DFT results

NbCr2C2 [Cmcm] by r²SCAN -> unit cell volume 219.4 Å³, number of formula units Z 4
GaMoO4F [#129] by r²SCAN+D3(BJ)-ATM -> unit-cell volume (14 atoms) 181.4 Å³, volume per atom 12.96 Å³
Al2NP [Pmc21] by PET-OMat-S (machine-learned potential) -> unit cell volume 120.0 Å³, number of atoms in the cell 8
Pd6Ge2Bi [#189] by r²SCAN+rVV10 -> cell volume V 145.1 Å³, number of atoms in the cell 9
PtSbSe [#156] by GGA-PBEsol -> cell volume (3 atoms) 63.93 Å³
YIn3N4 [Pm-3m] by DFT-LDA -> volume of the unit cell (8 atoms) 102.2 Å³
VPS3 [#12] by r²SCAN -> cell volume V (Z = 4) 405.8 Å³
10H-ZnS by PET-MAD-S 1.6 (machine-learned potential) -> unit cell volume 391.7 Å³, number of formula units Z 10, volume per atom 19.59 Å³